First-principles data

r2SCAN+D3(BJ) gives the (110) facet of orthorhombic Ti₃AlO (Cmcm) (11.6 Å slab) a surface energy of 2.6 J/m2.

DFT-r2SCAN predicts that the (001) facet of monoclinic Zr₄CuSi₄ (C2/m) (half a layer of Cu termination above ZrSi) has a surface energy of 1.9 J/m2.